DFT results

When C9H7P3 [P-1] is calculated with HSE06+D3(BJ), the unit cell volume (38 atoms) is 491.9 Å³. When Co2Mn3F10 [C2/m, monoclinic] is calculated with r²SCAN+U, the unit cell volume (Z = 2) is 373.2 Å³ and the volume per atom is 12.44 Å³. When Cu2ZnTiS2Se2 [Fmm2, orthorhombic] is calculated with r²SCAN+SOC, the unit cell volume (32 atoms) is 649.8 Å³. We ran r2SCAN on CaCuAuGa2 [I-4m2, tetragonal] and found that its unit cell volume is 189.8 Å³, its number of atoms in the cell is 10 and its volume per atom is 18.98 Å³. We ran HSE06 on Ca3PBrCl2 [P4/mmm, tetragonal] and found that its unit cell volume is 191.6 Å³ and its number of formula units Z is 1. We ran r2SCAN on In [Im-3m, cubic] and found that its unit cell volume (2 atoms) is 53.25 Å³. When SnSi3Ge4 [Pm, monoclinic] is calculated with r2SCAN, the unit cell volume (8 atoms) is 184.8 Å³. We ran rVV10 on C4H3As3 [Pc, monoclinic] and found that its unit cell volume is 326.6 Å³ and its number of formula units Z is 2. When Sr2Si5N8 [Cc, monoclinic] is calculated with r2SCAN, the unit cell volume is 748.2 Å³ and the number of formula units Z is 4. When Si2S3O [C2, monoclinic] is calculated with AM05, the unit cell volume is 249.3 Å³, the number of formula units Z is 2 and the volume per atom is 20.78 Å³. We ran r2SCAN on LiB3O2N2 [P-4m2, tetragonal] and found that its unit cell volume is 51.76 Å³ and its number of formula units Z is 1. We ran r2SCAN on Mn6SSe2Te3 [Pm, monoclinic] (remark: not the ground state) and found that its unit cell volume is 339.6 Å³ and its number of atoms in the cell is 12. We ran PBEsol on Ta4AsP3 [C2] and found that its unit cell volume (16 atoms) is 254.3 Å³ and its volume per atom is 15.89 Å³. We ran r²SCAN+rVV10 on MgNi2Bi [P3, trigonal] and found that its unit cell volume (Z = 6) is 413.0 Å³ and its volume per atom is 17.21 Å³. When YBi2ScO6 [P1, triclinic] is calculated with PBEsol, the unit cell volume is 299.5 Å³ and the number of formula units Z is 2. We ran PET-OMAD-S (machine-learned potential) on antiperovskite La3AlC and found that its unit cell volume is 137.6 Å³ and its number of atoms in the cell is 5. When FeRhPtZn [F-43m] is calculated with r2SCAN, the unit cell volume (16 atoms) is 219.0 Å³ and the volume per atom is 13.69 Å³. We ran vdW-DF2 on delafossite CuFeO2 [R-3m, rhombohedral] and found that its unit cell volume (hexagonal axes, Z = 3) is 148.3 Å³. We ran r2SCAN on Rb2SnBr4Cl2 [I4/mmm, tetragonal] and found that its unit cell volume (18 atoms) is 589.5 Å³. When HfCoNiSi2 [Cccm, orthorhombic] is calculated with PBEsol, the unit cell volume is 261.4 Å³ and the number of formula units Z is 4. When AgGeF3 [Pa-3, cubic] is calculated with r2SCAN, the unit cell volume (40 atoms) is 658.0 Å³. When Nb3V2Cr [Cmmm, orthorhombic] is calculated with HSEsol, the unit cell volume is 178.3 Å³ and the number of formula units Z is 2. We ran MACE-MPA-0 (machine-learned potential) on SrNiSi [P4/nmm, tetragonal] and found that its unit cell volume is 137.0 Å³ and its number of formula units Z is 2. We ran r2SCAN on Zr3V3C [Fd-3m, cubic] and found that its unit cell volume (112 atoms) is 1861 Å³. We ran r2SCAN on Ta2ReRh [Fm-3m, cubic] and found that its unit cell volume (16 atoms) is 257.4 Å³. When Rb2SrF2I2 [I4/mmm, tetragonal] is calculated with OFR2, the unit cell volume is 430.9 Å³ and the number of atoms in the cell is 14. When Ag2In [Cmcm, orthorhombic] is calculated with r2SCAN, the unit cell volume (12 atoms) is 227.0 Å³. When BeP2 [P2_1/c, monoclinic] is calculated with CHGNet 0.3.0 (machine-learned potential), the unit cell volume (Z = 8) is 384.2 Å³ and the volume per atom is 16.01 Å³. When HfNb2TaC4 [P2/m] is calculated with PET-OMat-S (machine-learned potential), the unit cell volume (8 atoms) is 92.91 Å³ and the volume per atom is 11.61 Å³. We ran r2SCAN on Y2CoPt4Ga3 [P-4m2, tetragonal] and found that its unit cell volume is 179.6 Å³ and its number of formula units Z is 1. When RbScTe2 [R-3m, rhombohedral] is calculated with PBE, the unit cell volume (hexagonal axes) is 415.9 Å³, the number of formula units Z is 3 and the volume per atom is 34.66 Å³. When Sr2CuO3 [Immm, orthorhombic] is calculated with PBEsol, the unit cell volume (12 atoms) is 170.3 Å³.